When BaCaMgBi₂ (Cmc2₁, orthorhombic) is calculated with r2SCAN+rVV10, the number of electrons in occupied 5p states per Ba atom is 6.0, the centre of gravity of the occupied Ba 5p states with respect to the top of the valence band is -14.07 eV, the number of electrons in occupied 6s states per Bi atom is 1.8, the centre of gravity of the occupied Bi 6s states with respect to the top of the valence band is -10.45 eV, the number of electrons in occupied 6p states per Bi atom is 4.9 and the centre of gravity of the occupied Bi 6p states with respect to the top of the valence band is -1.87 eV.
We ran HSE06 hybrid DFT on YWB₄ (Pbam, orthorhombic) and found that its computed E_g (direct) is 0.55 eV and its computed SOC-corrected band gap is 0.44 eV.
When Zr₂Cr₄Si₃C₃ (C2/c, monoclinic) is calculated with r2SCAN meta-GGA, the largest sphere-integrated spin magnetic moment is 1.23 μB and the E(best non-AM order) − E(best AM order) is -44 meV per magnetic atom.
When Nb₂MnNi₉ (P4/mmm, tetragonal) is calculated with r2SCAN meta-GGA, the electronic DOS at the Fermi energy is 0.26 per eV per atom.